DFT results

- Ti6NiS2 (space group P-62m): r²SCAN Ti-3d N(EF) per eV per Ti atom 0.57, Ni-3d N(EF) per eV per Ni atom 0.33, S-3p N(EF) per eV per S atom 0.035
- monoclinic Au7Ga2Zn2 (space group C2/m): r²SCAN Au-5d N(EF) per eV per Au atom 0.084, Zn-3d N(EF) per eV per Zn atom 0.005, Ga-4s N(EF) per eV per Ga atom 0.057, Ga-4p N(EF) per eV per Ga atom 0.43
- tetragonal Ag2GaZn9 (space group P4/mmm): r²SCAN Ag-4d N(EF) per eV per Ag atom 0.055, Zn-3d N(EF) per eV per Zn atom 0.009, Ga-4s N(EF) per eV per Ga atom 0.084, Ga-4p N(EF) per eV per Ga atom 0.31
- hexagonal AlGaMg4Rh2 (space group P-6m2): r²SCAN Rh-4d N(EF) per eV per Rh atom 0.56, Ga-4s N(EF) per eV per Ga atom 0.067, Ga-4p N(EF) per eV per Ga atom 0.91, Al-3p N(EF) per eV per Al atom 0.97